Calculations on AgCsTe (space group P4/nmm, #129) with BEEF-vdW yield a unit cell volume of 228.5 Å³ and a number of atoms in the cell of 6.